First-principles data

Ca₂Ru₂SnSi (space group P4mm) by r²SCAN → permittivity at 633 nm (ε1) 5.0, permittivity at 633 nm (ε2) 15
In₅AlAs₂Sb₄ (space group P3m1) by PET-OMat-S (machine-learned potential) (remark: without LO-TO splitting) → highest zone-center phonon frequency 328 cm-1
NaMg2TcN4 (space group Pmn21) by r²SCAN → bulk modulus 99 GPa
V₂AlB₆ (space group P6/mmm) by r2SCAN, with faces that a learned potential relaxed and DFT didn't → formation energy of a 5 nm particle, from slabs that a learned potential relaxed and DFT didn't -0.343 eV per atom
orthorhombic perovskite YScO₃(110)/orthorhombic PdF₄(100) by r2SCAN+rVV10 → work of separation 1.94 J/m², shortest distance across 1.99 Å, interface dipole -2.71 eV
LaInO3 (space group P63/mmc), -1.2% biaxial strain in the (0001) plane by HSE06 → calculated smallest direct gap 4.004 eV, energy relative to the unstrained cell 3.006 meV/atom, mean in-plane stress, positive in tension -2.481 GPa
La3NiSn2 (space group Pnma) by r²SCAN (remark: the magnetic order is undecided) → largest atomic moment 0.12 μB, magnetisation 0.06 T, size of the spin polarisation at Fermi level 53 %
(10-12) LaPt₂Al surface (space group P6₃/mmc) by r²SCAN → surface energy 1.25 J/m2
SrRhPd2B (space group P4/mmm) by r²SCAN → resistivity times mean free path along worst axis 38.2 ×10⁻¹⁶ Ω m²
HfNbGe (space group Pnma) by r²SCAN → quadrupole coupling size (Nb) 19.1 MHz, highest NQR line (Nb) 3.18 MHz, field gradient Vzz (Ge) -4.44 ×10²¹ V/m², field gradient's asymmetry (Ge) 0.64, quadrupole coupling size (Ge) 21.0 MHz, highest NQR line (Ge) 3.39 MHz
IrCl₆F₂ (space group P2₁/c) by r2SCAN+rVV10 → nearest neighbours (Ir–F) 1.91 Å, nearest neighbours (Cl–Cl) 2.18 Å, nearest neighbours (Ir–Cl) 2.31 Å
LiMnFeF₆ (space group P321) by r2SCAN+U → Curie temperature 224 K, mean field temperature 322 K, Curie Weiss temperature -361 K, magnon bandwidth 35 meV; vs measured: Curie temperature 112.7 K (β, ferrimagnet; ordering of 2d sublattice, 1a Fe unsplit to 4.2 K, Mössbauer spectroscopy)
2H-LaBr₂ by r2SCAN+rVV10 → hole mass (in the ab plane) 0.84 m_e
Ba₈In₈O₁₉ (space group Cm), fluorine on the oxygen site (F_O), 4b lattice site, (x, y, z) = (0.28, 0.39, 0.22), growth limit where this defect forms most easily by r2SCAN with HSE06 band edges (remark: further charges may be stable) → formation energy with Fermi level at valence band top (charge +1) -0.97 eV, formation energy with Fermi level at valence band top (charge -1) 3.33 eV
Ta₂Mn₃Ir (space group R-3m), 193Ir Mössbauer spectroscopy by r²SCAN → isomer shift against Ir metal (Ir) 1.74 mm/s
Li₄InAsO₆ (space group C2), arsenic-on-indium antisite defect (As_In), in the growth regime where the defect forms most readily by r2SCAN with HSE06 band edges (remark: further charges may be stable) → formation energy with Fermi level at valence band top (charge +2) -3.52 eV, formation energy with Fermi level at valence band top (charge 0) 2.58 eV